First-principles data

Formula  Space group  Method  Remark  Result
MoRe4C3  P-6m2  DFT (r2SCAN)  -  unit cell volume (8 atoms) 89.76 Å³
MnGeO3  R32  SevenNet-l3i5 (machine-learned potential)  not the ground state  unit cell volume (hexagonal axes, 30 atoms) 325.1 Å³
GdFeB4  Pbam  DFT (r2SCAN)  -  unit-cell volume 234.5 Å³; number of atoms in the cell 24; volume per atom 9.770 Å³
K3TcO3  Cmcm  DFT (r2SCAN)  -  volume of the conventional unit cell (Z = 4) 569.8 Å³
C24H28N4O14  P1  r2SCAN+rVV10  -  unit cell volume 599.2 Å³; number of atoms in the cell 70; volume per atom 8.560 Å³
Yb4Al6PoO12  I-43m  DFT (r2SCAN)  -  volume of the conventional unit cell 776.0 Å³; number of formula units Z 2; volume per atom 16.87 Å³
VFeNiSi  F-43m  DFT (r2SCAN)  -  unit cell volume (16 atoms) 182.1 Å³
Ag  Im-3m  WC  -  volume of the unit cell 33.74 Å³; number of atoms in the cell 2; volume per atom 16.87 Å³
In7P2As5  R3m  DFT (r2SCAN)  -  volume of the conventional unit cell (hexagonal axes, 42 atoms) 1163 Å³
Y2Co3Ge  R-3m  hybrid DFT (HSE06)  -  cell volume (hexagonal axes) 276.7 Å³; number of formula units Z 3
MgAl2Si2  I-42d  DFT (r2SCAN)  -  conventional cell volume 416.8 Å³; number of formula units Z 4
Mo5S12  P622  rev-vdW-DF2  -  unit-cell volume 527.7 Å³; number of atoms in the cell 17
Ca2Sn2Se3Te3  Cm  DFT (LDA)  -  conventional cell volume (20 atoms) 573.2 Å³; volume per atom 28.66 Å³
TaCoNi4  P6/mmm  DFT (r2SCAN)  -  unit cell volume 69.06 Å³; number of atoms in the cell 6; volume per atom 11.51 Å³
SrZn3  Pmmn  r2SCAN+SOC  -  volume of the conventional unit cell 178.3 Å³; number of atoms in the cell 8
HfZr2VN4  I4/mmm  PET-OMat-S (machine-learned potential)  not the ground state  conventional cell volume (16 atoms) 182.4 Å³
TbMn4Co5Ge4  I4/mcm  DFT-PBE  -  volume of the conventional unit cell 756.6 Å³; number of formula units Z 4
Ca2VO3  P-3m1  hybrid DFT (HSE06)  -  unit cell volume (Z = 1) 73.50 Å³; volume per atom 12.25 Å³
Ca2AgIn  Fm-3m  MACE-MPA-0 (machine-learned potential)  -  cell volume V 446.2 Å³; number of atoms in the cell 16
CuAl2O4 spinel  -  revPBE+D3  -  unit cell volume (56 atoms) 532.0 Å³; volume per atom 9.500 Å³
GeSb2Se2Te2  R3m  rev-vdW-DF2  -  unit cell volume (hexagonal axes, 21 atoms) 598.7 Å³
WCl4  C2/m  HSE06+D3  -  cell volume 452.2 Å³; number of atoms in the cell 20
NbVF6  P-1  r2SCAN+U  -  volume of the conventional unit cell (8 atoms) 115.8 Å³
In2HfO5  Cmcm  PET-OMAD-S (machine-learned potential)  -  volume of the conventional unit cell 455.2 Å³; number of formula units Z 4